Compound & Theory & Seebeck coefficient calculated with AMSET at 300 K and an electron concentration of 10¹⁹ cm⁻³ [uV/K] \\
\hline
TlSe-type TlS & AMSET in r2SCAN with spin-orbit coupling & -263 \\